Computed values

When YCuS2(100) deposited on GaAs(100) is calculated with r2SCAN+rVV10 with HSE06 band edges, the hole barrier from YCuS2 into GaAs is -1.50 eV and the electron barrier from GaAs into YCuS2 is -0.159 eV.

We ran r2SCAN+rVV10 with HSE06 band edges on CaSO4(010) deposited on CsPbF3(100) and found that its hole barrier from CaSO4 into CsPbF3 is -3.46 eV.

We ran r2SCAN+rVV10 with HSE06 band edges on ferroelectric orthorhombic HfO2(110) deposited on Bi4Si3O12(110) and found that its hole barrier from HfO2 into Bi4Si3O12 is 0.391 eV and its electron barrier from Bi4Si3O12 into HfO2 is 1.60 eV.

We ran r2SCAN+rVV10 with HSE06 band edges on tetragonal HfO2(100) deposited on rhombohedral BaTiO3(11-20) and found that its hole barrier from HfO2 into BaTiO3 is -0.55 eV and its electron barrier from BaTiO3 into HfO2 is 2.09 eV.